Computed values

With HSE06, we obtain for Sc2Ga2O5 [P63/mmc] a unit cell volume (18 atoms) of 217.6 Å³ and a volume per atom of 12.09 Å³.

Calculations on La3W2N7 [Fmm2] with PBE yield a unit cell volume of 675.8 Å³ and a number of atoms in the cell of 48.

Calculations on LiMgP [P4/nmm] with PBE+D3(BJ) yield a unit cell volume of 90.32 Å³ and a number of atoms in the cell of 6.

Calculations on ErRuAuSn [I-4m2] with PET-OMat-S (machine-learned potential) yield a unit cell volume (8 atoms) of 156.2 Å³.

Calculations on Sc2 Si1 [#189] with r²SCAN yield a unit cell volume of 181.8 Å³, a number of formula units Z of 3 and a volume per atom of 20.21 Å³.

Calculations on Ge1 Hf1 Mg1 O5 [#36] with r²SCAN yield a unit cell volume of 382.2 Å³, a number of atoms in the cell of 32 and a volume per atom of 11.94 Å³.

With rigid-ion Morse (force field), we obtain for Mg2NiO3 [P-3m1] a unit cell volume (6 atoms) of 56.48 Å³.

With r²SCAN, we obtain for As3 Rb2 Rh4 Si1 [#115] a unit cell volume of 225.9 Å³ and a number of formula units Z of 1.

Calculations on Se1 Sn2 Te1 [#26] with PET-MAD-S 1.6 (machine-learned potential) yield a unit cell volume of 248.7 Å³ and a number of formula units Z of 2.

Calculations on HfZr2TiN4 [Pmm2] with PBEsol yield a unit cell volume of 89.10 Å³ and a number of formula units Z of 1.

Calculations on Bi1 Cd1 Cl6 Cs1 [#149] with PBEsol yield a unit cell volume (9 atoms) of 317.7 Å³ and a volume per atom of 35.30 Å³.

With r²SCAN, we obtain for Sc2ZrB4Bi2 [P-3m1] a unit cell volume (Z = 1) of 146.8 Å³.

Calculations on Ag1 Al1 Hg2 Se4 [#121] with PET-OMat-S (machine-learned potential) yield a unit cell volume (Z = 2) of 447.6 Å³.

Calculations on PuTl3 [Pm-3m] with r²SCAN yield a unit cell volume (Z = 1) of 108.6 Å³ and a volume per atom of 27.14 Å³.

Calculations on Sr2Pd [Pnma] with r²SCAN yield a unit cell volume (12 atoms) of 392.5 Å³.

Calculations on Al2Se3 (aluminum selenide) [#156] with rev-vdW-DF2 yield a unit cell volume (5 atoms) of 116.3 Å³ and a volume per atom of 23.26 Å³.